{"compound": "Mn2RuZnN", "space_group": "P4/mmm", "method": "r2SCAN", "electric field gradient Vzz at N [×10²¹ V/m²]": 0.44, "quadrupole asymmetry parameter for nitrogen": 0.00, "N quadrupolar coupling constant CQ (absolute value) [MHz]": 0.218, "highest pure quadrupole resonance frequency of nitrogen [MHz]": 0.164}
{"compound": "Dy2O3", "space_group": "Ia-3", "system": "P on Dy's site, site 24d at 0.28 0 0.25, in the growth that favours it most", "method": "r2SCAN with HSE06 band edges", "remark": "further charges may be stable", "ΔEf(q = +2) with the Fermi energy at the VBM [eV]": -3.84, "ΔEf(q = +1) with the Fermi energy at the VBM [eV]": 0.68, "ΔEf(q = 0) with the Fermi energy at the VBM [eV]": 3.52}
{"compound": "SrSc4Pd5", "space_group": "P4/mmm", "method": "r2SCAN", "ε″ (interband, 0.5 eV)": 45, "ε″ (interband, 0.75 eV)": 49, "ε″ (interband, 1 eV)": 30, "ε″ (interband, 1.25 eV)": 22, "ε″ (interband, 1.5 eV)": 11, "ε″ (interband, 2 eV)": 6.4}
{"compound": "Mg2SnSiP4", "space_group": "I-4", "method": "HSE06", "calculated smallest direct gap [eV]": 2.329}